formula; symmetry; functional; energy separation to the next band at the valence band maximum [eV]
triclinic bismuth molybdenum oxide (Bi14MoO24); P1; a calculation of effective masses (r2SCAN on HSE06's structure, without spin-orbit coupling); 0.10